DFT results

With r2SCAN+U, we obtain for trigonal Ra3MnNb2O9 (P-3m1) a largest spin magnetic moment in an atom-centered sphere of 4.29 Bohr magnetons.

With r2SCAN, we obtain for monoclinic Sc3Fe2Si4 (C2/m) a largest spin magnetic moment in an atom-centered sphere of 1.66 Bohr magnetons.

Calculations on Pb5MnSb2O11 (Cmcm) with r2SCAN+U yield a largest spin magnetic moment in an atom-centered sphere of 4.31 Bohr magnetons.